Computed values

Cu3TaTeSe2S (space group Cm); r2SCAN+rVV10; cell volume V 360.2 Å³; number of atoms in the cell 16
orthorhombic YPt2Al4 (space group No. 62); r²SCAN; cell volume V 484.7 Å³; number of atoms in the cell 28; volume per atom 17.31 Å³